First-principles data

compound  space group  theory  d ln M/d ln V  K [GPa]
V-Cr-Mn compound VCrMn₂  P4/mmm, no. 123  DFT-r2SCAN  0.99  97.1
Hf-Ti-Al compound Hf₃Ti₂Al₃  P6₃/mcm, no. 193  DFT-r2SCAN  0.73  119
Ta-Co-Pd compound Ta₂Co₂Pd  P4/mbm, no. 127  DFT-r2SCAN  6.68  221
Pd6CuAu  P4/mmm  DFT-r2SCAN  12.6  176